When Sc4GeTe3 (I4/mmm) is calculated with DFT (r2SCAN), the states at the Fermi level per eV per atom of its element (Sc 3d) is 0.84, the states at the Fermi level per eV per atom of its element (Ge 4s) is 0.002, the states at the Fermi level per eV per atom of its element (Ge 4p) is 0.076, the states at the Fermi level per eV per atom of its element (Te 5s) is 0.004 and the states at the Fermi level per eV per atom of its element (Te 5p) is 0.048.